Calculated properties

We ran r²SCAN on As3Sc8SeTe4 [R-3m] and found that its Vzz(As) is -0.35 ×10²¹ V/m², its asymmetry parameter η of the As EFG tensor is 0.54, its As quadrupolar coupling constant CQ (absolute value) is 2.62 MHz, its As NQR frequency ν_NQR (highest line) is 1.37 MHz, its Vzz(Se) is -1.20 ×10²¹ V/m² and its asymmetry parameter η of the Se EFG tensor is 0.00.
We ran r²SCAN+U on F5Mn6O7 [Amm2] and found that its conduction-band effective mass is 1.40 mₑ.